Simulation summary

La4SbAs3 (Pmmm), 121Sb Mössbauer spectrum by r²SCAN+rVV10 → Sb Mössbauer shift δ (w.r.t. InSb) 0.97 mm/s, quadrupole coupling eQV_zz at the Sb site 0.95 mm/s, V_zz at the Sb nucleus -2.17 ×10²¹ V/m², Sb quadrupolar asymmetry parameter η_Q 0.45
HfZrCS (P-6m2, No. 187), F_S (next to 6 Hf), 1 in 8 by r²SCAN → substitutional energy 0.14 eV